crystal  symmetry  functional  result
Ba2Pd3PtSb4  P-4m2, No. 115  r2SCAN meta-GGA  main component Vzz of the EFG tensor at Ba -0.72 ×10²¹ V/m²; η of the EFG at Ba 0.37; magnitude of CQ(Ba) 4.13 MHz; highest Ba NQR frequency 2.11 MHz
LaCuAsP  I4/mmm, No. 139  r2SCAN meta-GGA  main component Vzz of the EFG tensor at La 0.87 ×10²¹ V/m²; η of the EFG at La 0.00; magnitude of CQ(La) 4.32 MHz; highest La NQR frequency 0.926 MHz; main component Vzz of the EFG tensor at Cu 0.71 ×10²¹ V/m²; η of the EFG at Cu 0.00
Ag8Zn2Sn  P2/m, No. 10  r2SCAN meta-GGA  main component Vzz of the EFG tensor at Zn 3.93 ×10²¹ V/m²; η of the EFG at Zn 0.74; magnitude of CQ(Zn) 11.6 MHz; highest Zn NQR frequency 3.20 MHz; main component Vzz of the EFG tensor at Sn 9.58 ×10²¹ V/m²; η of the EFG at Sn 0.44
La3Mg7Ag2  R-3m, No. 166  r2SCAN meta-GGA  main component Vzz of the EFG tensor at Ag -3.70 ×10²¹ V/m²; η of the EFG at Ag 0.00
TlU(PO4)2  P-3m1, No. 164  r2SCAN+U  main component Vzz of the EFG tensor at Tl 4.70 ×10²¹ V/m²; η of the EFG at Tl 0.00; main component Vzz of the EFG tensor at P -5.41 ×10²¹ V/m²; η of the EFG at P 0.00
Na2SrMg(PO4)2  C2/c, No. 15  r2SCAN meta-GGA  main component Vzz of the EFG tensor at Na -0.69 ×10²¹ V/m²; η of the EFG at Na 0.28; magnitude of CQ(Na) 1.73 MHz; highest Na NQR frequency 0.878 MHz; main component Vzz of the EFG tensor at Sr -3.69 ×10²¹ V/m²; η of the EFG at Sr 0.74
FeOF  I41/a  r2SCAN+U  main component Vzz of the EFG tensor at Fe -3.53 ×10²¹ V/m²; η of the EFG at Fe 0.24; main component Vzz of the EFG tensor at O -5.73 ×10²¹ V/m²; η of the EFG at O 0.57; magnitude of CQ(O) 3.54 MHz; highest O NQR frequency 1.01 MHz
Rb2BaP2O7  R32, No. 155  r2SCAN meta-GGA  main component Vzz of the EFG tensor at Rb 0.87 ×10²¹ V/m²; η of the EFG at Rb 0.00; magnitude of CQ(Rb) 2.80 MHz; highest Rb NQR frequency 1.40 MHz; main component Vzz of the EFG tensor at Ba -12.0 ×10²¹ V/m²; η of the EFG at Ba 0.00
Au2SeBr3  P-1, No. 2  r2SCAN+rVV10  main component Vzz of the EFG tensor at Se -35.0 ×10²¹ V/m²; η of the EFG at Se 0.62
La4Ni2Cu5  P2/m, No. 10  r2SCAN meta-GGA  main component Vzz of the EFG tensor at Ni 4.86 ×10²¹ V/m²; η of the EFG at Ni 0.70; magnitude of CQ(Ni) 19.0 MHz; highest Ni NQR frequency 10.3 MHz
La5CoGe2  Pbam, No. 55  r2SCAN meta-GGA  main component Vzz of the EFG tensor at Co 14.2 ×10²¹ V/m²; η of the EFG at Co 0.15; magnitude of CQ(Co) 144 MHz; highest Co NQR frequency 30.8 MHz; main component Vzz of the EFG tensor at Ge 3.29 ×10²¹ V/m²; η of the EFG at Ge 0.90
Sr2MgPt4In3  P-4m2, No. 115  r2SCAN meta-GGA  main component Vzz of the EFG tensor at Sr 0.73 ×10²¹ V/m²; η of the EFG at Sr 0.92; magnitude of CQ(Sr) 5.37 MHz; highest Sr NQR frequency 0.830 MHz; main component Vzz of the EFG tensor at Mg 0.95 ×10²¹ V/m²; η of the EFG at Mg 0.00
Fe2CoIr5  I4/mmm, No. 139  r2SCAN meta-GGA  main component Vzz of the EFG tensor at Fe 1.40 ×10²¹ V/m²; main component Vzz of the EFG tensor at Co -2.47 ×10²¹ V/m²; η of the EFG at Co 0.00; magnitude of CQ(Co) 25.1 MHz; highest Co NQR frequency 5.39 MHz
Ba3ZnIn  Cmcm, No. 63  r2SCAN+rVV10  main component Vzz of the EFG tensor at Zn -0.43 ×10²¹ V/m²; η of the EFG at Zn 0.61; magnitude of CQ(Zn) 1.27 MHz; highest Zn NQR frequency 0.358 MHz; main component Vzz of the EFG tensor at In 1.62 ×10²¹ V/m²; η of the EFG at In 0.17
CaMgAg2  P4/mmm, No. 123  r2SCAN meta-GGA  main component Vzz of the EFG tensor at Ca -0.86 ×10²¹ V/m²; η of the EFG at Ca 0.00; magnitude of CQ(Ca) 0.851 MHz; highest Ca NQR frequency 0.182 MHz; main component Vzz of the EFG tensor at Mg 0.36 ×10²¹ V/m²; η of the EFG at Mg 0.00
Sr2AgZnN  P21/m  r2SCAN meta-GGA  main component Vzz of the EFG tensor at Ag 9.12 ×10²¹ V/m²; η of the EFG at Ag 0.84; main component Vzz of the EFG tensor at Zn -14.4 ×10²¹ V/m²; η of the EFG at Zn 0.34; magnitude of CQ(Zn) 42.5 MHz; highest Zn NQR frequency 12.5 MHz
Zr2IrGe2  P4/mbm, No. 127  r2SCAN meta-GGA  main component Vzz of the EFG tensor at Zr -4.27 ×10²¹ V/m²; η of the EFG at Zr 0.83; magnitude of CQ(Zr) 18.2 MHz; highest Zr NQR frequency 4.94 MHz; main component Vzz of the EFG tensor at Ge 7.12 ×10²¹ V/m²
MgSb2F12  C2, No. 5  r2SCAN+rVV10  main component Vzz of the EFG tensor at Mg -0.30 ×10²¹ V/m²; η of the EFG at Mg 0.05; magnitude of CQ(Mg) 1.44 MHz; highest Mg NQR frequency 0.432 MHz; main component Vzz of the EFG tensor at Sb 5.88 ×10²¹ V/m²; η of the EFG at Sb 0.22
CaGa2Br4  C2/m  r2SCAN+rVV10  main component Vzz of the EFG tensor at Ca 1.57 ×10²¹ V/m²; η of the EFG at Ca 0.55; magnitude of CQ(Ca) 1.55 MHz; highest Ca NQR frequency 0.322 MHz; main component Vzz of the EFG tensor at Ga -2.14 ×10²¹ V/m²; η of the EFG at Ga 0.37
V2W3Mo2  C2/m  r2SCAN meta-GGA  main component Vzz of the EFG tensor at V -0.20 ×10²¹ V/m²; η of the EFG at V 0.56; magnitude of CQ(V) 0.250 MHz; highest V NQR frequency 0.052 MHz; main component Vzz of the EFG tensor at Mo 1.72 ×10²¹ V/m²; η of the EFG at Mo 0.98
Na2ThSnTe4  P2/m, No. 10  r2SCAN+rVV10  main component Vzz of the EFG tensor at Th -12.1 ×10²¹ V/m²; η of the EFG at Th 0.53; magnitude of CQ(Th) 909 MHz; highest Th NQR frequency 260 MHz; main component Vzz of the EFG tensor at Sn 3.06 ×10²¹ V/m²; η of the EFG at Sn 0.07
Ba2ZnSn2  C2/m, No. 12  r2SCAN meta-GGA  main component Vzz of the EFG tensor at Zn -1.91 ×10²¹ V/m²; η of the EFG at Zn 0.45; magnitude of CQ(Zn) 5.64 MHz; highest Zn NQR frequency 1.63 MHz
Sr3Pd4In4  Immm, No. 71  r2SCAN meta-GGA  main component Vzz of the EFG tensor at In -7.10 ×10²¹ V/m²; η of the EFG at In 0.44; magnitude of CQ(In) 133 MHz; highest In NQR frequency 21.7 MHz
KLi2AsBr6  R-3, No. 148  r2SCAN+rVV10  main component Vzz of the EFG tensor at K -1.19 ×10²¹ V/m²; η of the EFG at K 0.00; magnitude of CQ(K) 1.74 MHz; highest K NQR frequency 0.870 MHz; main component Vzz of the EFG tensor at Li 0.009 ×10²¹ V/m²; η of the EFG at Li 0.00